| formula | space group | functional | result |
|---|---|---|---|
| CaSrZr2O6 | Amm2 | MACE-MPA-0+D3(BJ) (machine-learned potential) | volume of the conventional unit cell 291.5 Å³; number of formula units Z 2 |
| Hf$_6$C$_5$N | C2/m | r²SCAN | volume of the unit cell (Z = 2) 296.5 Å³ |
| RhPt | R-3m | r²SCAN | volume of the conventional unit cell (hexagonal axes) 174.4 Å³; number of atoms in the cell 12 |
| Ti3TaCo4Si4 | Pmm2 | MACE-MPA-0 (machine-learned potential) | unit cell volume (12 atoms) 155.0 Å³ |
| Ca2RuZn3 | R-3m | vdW-DF-C09 | volume of the conventional unit cell (hexagonal axes, Z = 3) 326.0 Å³ |
| CuAgAl$_2$S$_2$Te$_2$ | P1 | PBEsol | volume of the unit cell 187.5 Å³; number of formula units Z 1 |
| SnGe$_3$S$_4$ | Cmmm | SevenNet-0 (machine-learned potential) | unit cell volume 342.0 Å³; number of atoms in the cell 16; volume per atom 21.38 Å³ |
| Cs$_4$Au$_2$SbP | Amm2 | HSE06 | unit cell volume 633.2 Å³; number of formula units Z 2; volume per atom 39.58 Å³ |
| Ga$_4$AlBAs$_6$ | P3m1 | PBEsol | volume of the conventional unit cell (12 atoms) 254.0 Å³ |
| Th$_2$Ni$_3$S$_2$ | P2$_1$/c | r²SCAN | unit-cell volume (Z = 2) 262.6 Å³ |
| rock-salt AlSb | Fm-3m | revPBE+D3(BJ) | unit cell volume 179.3 Å³; number of atoms in the cell 8; volume per atom 22.41 Å³ |
| CsCl-type iron monosilicide | - | HSE06 | cell volume V (2 atoms) 19.94 Å³; volume per atom 9.972 Å³ |